{"compound": "molybdenum silicide Mo2Si", "space_group": "I4/mcm", "method": "SevenNet-l3i5 (machine-learned potential)", "unit cell volume (12 atoms) [Å³]": 175.6}